First-principles data

At the DFT-HSE06 level, SrLaAlO4 (space group P212121) shows a ΔEf of -3.24 eV/atom.
At the DFT-r2SCAN level, LiAc2Pt4Si3 (space group P-4m2) shows a ΔEf of -1.08 eV/atom.
At the r2SCAN+U level, CdCl2-type nickel(IV) oxide shows a ΔEf of -0.69 eV/atom.
At the MS-B86bl level, hexagonal MgSc2B6 (space group P6/mmm) shows a ΔEf of -0.61 eV/atom.
According to DFT-r2SCAN, monoclinic KFeVS3 (space group P21/m) has a ΔEf of -1.12 eV/atom.
According to r2SCAN+D3(BJ), tetragonal CdHgZn2S4 (space group I-4) has a ΔEf of -0.79 eV/atom.
According to DFT-HSE06, monoclinic Ca2HfTiSb4 (space group P2/m) ((1+1) SL) (remark: doubtful: it includes the strain energy of another functional's geometry) has a ΔEf of -0.80 eV/atom.
According to DFT (LDA), trigonal Mg3Pd4Hg2 (space group P-3m1) (remark: doubtful: it includes the strain energy of another functional's geometry) has a ΔEf of -0.60 eV/atom.
At the DFT-r2SCAN level, rock-salt sodium fluoride (space group Fm-3m) shows a ΔEf of -2.95 eV/atom. In the lab, NaF (Fm-3m) shows a formation enthalpy of -137.1 kcal/mol (villiaumite).
At the r2SCAN+U level, trigonal ZnCrPuO6 (space group P-31c) shows a ΔEf of -2.09 eV/atom.
According to vdW-DF3-opt2, α-quartz GeO2 (space group P3121) has a ΔEf of -1.72 eV/atom. As measured, GeO2 (P3121) has a formation enthalpy of -132.58 kcal/mol, or -1.9164 eV/atom (hexagonal, 298 K, fluorine bomb calorimetry).
According to DFT-r2SCAN, monoclinic Cu2Au5 (space group C2/c) has a ΔEf of -0.01 eV/atom.
According to DFT (LDA), hexagonal AgPtB (space group P-6m2) ((2+2) SL) has a ΔEf of 0.22 eV/atom.
At the DFT-r2SCAN level, tetragonal BeAg2Br4 (space group I-42m) shows a ΔEf of -0.84 eV/atom.
According to revTPSS, trigonal CsK4Ba (space group P-3m1) has a ΔEf of 0.06 eV/atom.
According to DFT-r2SCAN, Mg5Zn2In4 (space group Pbam) has a ΔEf of -0.10 eV/atom.